Calculated properties

According to r2SCAN with the gap of HSE06, with independent particles, pyrochlore bismuth pyrotitanate has an optical constant k of the film at 633 nm of 0.00 and a film refractive index at 633 nm of 2.70.